Computed values

SnLa4SbS2 (P2/m, #10) by r2SCAN+rVV10 → Re(ε) at 633 nm 5.4, ε_2 at 633 nm 8.3
HoRhIn5 (P4/mmm) by r2SCAN → Re(ε) at 633 nm -1.2, ε_2 at 633 nm 25
Al2RhNiLa (P4/nmm, #129) by r2SCAN → Re(ε) at 633 nm -1.7, ε_2 at 633 nm 21
Ni2Mg3Ge (Fd-3m, #227) by r2SCAN → Re(ε) at 633 nm -11, ε_2 at 633 nm 23
CaAg2In2 (C2/m) by r2SCAN → Re(ε) at 633 nm -7.5, ε_2 at 633 nm 18
GaZrMg2 (P4/mmm, #123) by r2SCAN → Re(ε) at 633 nm 1.8, ε_2 at 633 nm 16
CuPtBa (P-6m2, #187) by r2SCAN → Re(ε) at 633 nm 8.2, ε_2 at 633 nm 11
SrSbF (P21/m) by r2SCAN+rVV10 → Re(ε) at 633 nm -7.4, ε_2 at 633 nm 4.3